{"formula": "Y16AlSi31", "sg": "Fmm2", "xc": "r2SCAN", "volume [Å^3/atom]": 19.2}
{"formula": "CsPbPuCl₆", "sg": "P1", "xc": "r2SCAN+rVV10", "volume [Å^3/atom]": 30.9}
{"formula": "Mg₂GeSiN₄", "sg": "Pmn2₁", "xc": "r2SCAN+rVV10", "volume [Å^3/atom]": 11.1}
{"formula": "Cr2NbSe6", "sg": "C2/m", "xc": "r2SCAN+rVV10", "volume [Å^3/atom]": 21.9}